Cu4 Ge1 Sb3 Sr2 in P-4m2 was studied in r2SCAN, where its unscreened plasma energy of free electrons equals 3.04 eV, its least unscreened plasma energy over polarisations equals 2.71 eV, its lowest plasmon equals 13.75 eV, its sunlight absorbed by an opaque piece equals 48 %, its daylight through a 10 nm film equals 40 % and its width of hyperbolic range equals 0.27 eV.

An isolated Mg impurity in Ga1 Ru5 Sc2 Si2 in P4/mbm was studied in r2SCAN (remark: it replaces Sc), where its heat of solution at saturation equals 0.29 eV and its change of volume equals -1.6 Å³ per solute atom.

tetragonal CuAlTe2(110) grown on tetragonal TlInTe2(211) was studied in r²SCAN+rVV10, where its work of separation equals 0.317 J/m², its shortest distance across equals 2.63 Å and its interface dipole equals 0.0535 eV.

Within r2SCAN, Al1 Ni1 Pd2 in I4/mmm is found to have a permittivity at 633 nm (ε1) of -5.9 and a permittivity at 633 nm (ε2) of 20.

Cr1 O4 Sr1 in Cmcm was studied in r2SCAN, where its energy above hull equals 15 meV/atom, its cohesive energy equals 5.31 eV/atom and its density equals 3.63 g/cm³. In the lab, Cr1 O4 Sr1 (monoclinic, P21/c) shows a density of 3.84 g/cm³.

Within r²SCAN+rVV10, Yb2MnSe4 in Fd-3m is found to have a plasma frequency of 0.86 eV, a rms Fermi velocity of 1.12 ×10⁵ m/s, a resistivity times mean free path of 95.7 ×10⁻¹⁶ Ω m² and a spin polarisation of current of 70 %.

The point defect F_O in Ba1 Mg1 O2 in P4/nmm (growth environment most conducive to this defect, lattice site 2c (0.25, 0.25, 0.66)) was studied in r²SCAN with HSE06 band edges (remark: further charges may be stable), where its formation energy with Fermi level in mid gap equals -0.95 eV.

Within PBEsol, rock-salt HgSe in Fm-3m (at 6 GPa) is found to have a density of states within about 0.2 eV of the Fermi level of 0.456 states/eV per atom and a mean Fermi velocity of 7.522 10⁵ m/s.